Computed values

At the HSE06 + spin-orbit coupling level, Bi2MgCaBa (No. 36) shows a ni at 300 K of 3.8e+17 per cm³, a ni at 600 K of 3.4e+18 per cm³ and a ni at 900 K of 1e+19 per cm³.

At the r²SCAN+rVV10 level, BaP2 (No. 14) shows a frequency of the highest phonon mode of 424 cm^-1, a first moment of the normalized phonon density of states of 187 cm^-1, a Debye temperature from the first moment of the phonon density of states of 360 K, a largest phonon band gap of 112 cm^-1, a zero-point energy correction of 34.9 meV per atom and a constant-volume specific heat capacity at 298 K of 0.343 kJ/(kg K).

According to r²SCAN+rVV10 with HSE06 band edges, the point defect In_Cd in cubic cadmium selenide (No. 216) (at the defect's most favorable μ limit) (remark: further charges may be stable) has a formation energy for EF in the middle of the band gap of -0.48 eV.

According to HSE06 hybrid DFT, the point defect Tm_i in TmLaO3 (No. 62) (remark: 4f levels left out) has an acceptor ionization energy (0/−) of 5.26 eV, a trap depth Ec − Et (0/−) of 1.19 eV, a trap level Et − Ev (−/2−) of 5.38 eV, a trap depth Ec − Et (−/2−) of 1.07 eV, a trap level Et − Ev (2−/3−) of 5.47 eV and a trap depth Ec − Et (2−/3−) of 0.98 eV.

At the HSE06 hybrid DFT level, C22H14F2 (No. 2) shows a calculated lowest direct bandgap of 3.85 eV and a calculated Eg (with SOC) of 3.78 eV.

At the r²SCAN+U level, Na5MnO4 (Pmn21) (remark: without LO-TO splitting) shows a highest optical phonon frequency at Γ of 593 cm^-1.

At the r²SCAN+U and HSE06 level, Fe2O3 (Pna21) (remark: signs depend on the cell's orientation) shows a piezoelectric constant e15 of -0.47 C/m², a piezoelectric constant e24 of -0.22 C/m², a piezoelectric constant e31 of -0.09 C/m², a piezoelectric constant e32 of 0.29 C/m² and a piezoelectric constant e33 of -0.68 C/m².

At the r²SCAN + spin-orbit coupling level, free holes in SnCdF6 (No. 148) shows a thermopower at 600 K for a doping level of 1e+18 cm⁻³ of 880 μV/K, a thermopower at 600 K for a doping level of 1e+19 cm⁻³ of 681 μV/K, a thermopower at 600 K for a doping level of 1e+20 cm⁻³ of 483 μV/K and a thermopower at 600 K for a doping level of 1e+21 cm⁻³ of 284 μV/K.

At the DFT (PBEsol) level, Pd3CoTi8 (No. 123) shows a lattice constant a of 3.032 Å, a length of lattice vector c of 19.68 Å, a calculated density of 6.986 g/cc and a nearest-neighbor distance averaged over all atoms of 2.675 Å.

At the HISS+SOC level, Al2GaInP2Sb2 (No. 6) shows an average volume per atom of 25.4 Å³/atom.

According to r2SCAN meta-GGA, a C_O-Ti_In pair in bixbyite indium oxide (remark: the host may rearrange around C_O–Ti_In(+5); C_O–Ti_In(+5) may not be converged) has a trap level Et − Ev (5+/2+) of 1.13 eV.

At the r2SCAN meta-GGA level, Cu2Ni2FeGd (No. 65) shows a ΔHf of -0.15 eV atom⁻¹.

According to r2SCAN meta-GGA, Sr5C2Te (Cm) has an average volume per atom of 37.9 Å³/atom.

According to r2SCAN meta-GGA, a-Fe₆₃Co₁₃Ta₁₀B₁₄ (at.%) (remark: a learned potential made the glass) has a mass density (ρ) of 9.09 g/cc.

At the r2SCAN meta-GGA level, BeCd2Zn3Te6 (P3m1) shows a conduction-band effective mass of 0.12 mₑ.

At the r2SCAN meta-GGA level, HfTaGa (Ima2) shows a ρλ product along the least favorable axis of 34.7 ×10⁻¹⁶ Ω m².

At the r²SCAN+rVV10 level, GaIrBa (No. 129) shows an average volume per atom of 26.1 Å³/atom.

According to r2SCAN meta-GGA, Fe3YSi2 (No. 194) has a ρλ product along the least favorable axis of 31.5 ×10⁻¹⁶ Ω m² and a transport spin polarization of 60 %.

According to r²SCAN+rVV10, BiSc4Te3 (Cmmm) has a ΔHf of -1.19 eV atom⁻¹.

At the r2SCAN meta-GGA level, Sr4Hf3SnO12 (P-1) shows a principal component of the electric field gradient at the tin site of 0.83 ×10²¹ V/m² and an asymmetry parameter of the electric field gradient at Sn of 0.54.

According to HSE06 hybrid DFT, a C_Ge-V_Ge pair in alpha-germanium has a binding energy Eb for (C_Ge-V_Ge)× formed from C_Ge× + V_Ge× (positive means attraction) of 0.16 eV, a binding energy Eb for (C_Ge-V_Ge)′ formed from C_Ge× + V_Ge′ (positive means attraction) of 0.14 eV, a binding energy Eb for (C_Ge-V_Ge)′′ formed from C_Ge× + V_Ge′′ (positive means attraction) of 0.07 eV and a binding energy Eb for (C_Ge-V_Ge)′′′ formed from C_Ge× + V_Ge′′′ (positive means attraction) of 0.04 eV.

According to RPBE, rock-salt CaS (Fm-3m) has a low-frequency dielectric constant of 13.0. As measured, it has a static permittivity of 9.3.

According to r²SCAN+rVV10, Cs3Tl2Cl9 (cesium nonachlorodithallate(III)) (No. 167) has a constant-volume specific heat capacity at 298 K of 0.299 kJ/(kg K).

According to HSE06 hybrid DFT, Cs4(O2)3 (P1) has a magnitude of the largest O magnetic moment within atomic spheres of 0.27 μB.

At the r²SCAN+U level, Mn2BaF6 (No. 162) shows a TC of 7.8 K, a magnetic transition temperature from mean-field theory (MFT) of 21 K, a θCW of 21 K and a bandwidth of the spin-wave dispersion of 4.2 meV.

According to r²SCAN with HSE06 band edges, the point defect Al_Ge in Mg3CaGeN4 (No. 8) (in equilibrium with the competing phases the host would decompose into) has a formation energy in the 0 charge state with the Fermi level at the valence band maximum of 1.30 eV and a formation energy in the -1 charge state with the Fermi level at the valence band maximum of 1.38 eV.

According to r²SCAN+U and HSE06, KV(HPO3)2 (Cmc21) has a high-frequency relative permittivity of 2.73, an ionic dielectric constant of 4.01, a n of 1.65, a double refraction of 0.142, a sub-gap reflectivity R of 0.061 and an electronic contribution to the polarizability of 13.2 Å³ per formula unit.

At the SevenNet-0 (machine-learned potential) level, ZnCo2Y (No. 51) (remark: without LO-TO splitting) shows a highest optical phonon frequency at Γ of 250 cm^-1.

According to r2SCAN meta-GGA, AgHf3N (No. 63) has a Hf 5d projected DOS at the Fermi level (states/eV per Hf atom) of 0.83, an Ag 4d projected DOS at the Fermi level (states/eV per Ag atom) of 0.12 and a N 2p projected DOS at the Fermi level (states/eV per N atom) of 0.046.

At the r2SCAN meta-GGA level, the point defect Sn_Ru in Cu3Ru4O12 (No. 204) (25% Sn substitution) shows a N(E) within ~0.4 eV of EF of 0.570 states/eV per atom.

At the r²SCAN+rVV10 level, NbSeO5 (P1) shows a ⟨q_Bader⟩(Nb) of 2.86 e, a ⟨q_Bader⟩(Se) of 2.63 e and a ⟨q_Bader⟩(O) of -1.10 e.

According to MACE-MPA-0 (machine-learned potential), Nb2Ta2AsN3 (No. 25) (+1.6% biaxial strain parallel to (001)) (remark: doubtful: it relaxed to a cell whose proportions differ from the given one's by over 8%) has a lowest zone-center optical phonon frequency (negative if imaginary) of 57.19 cm^-1.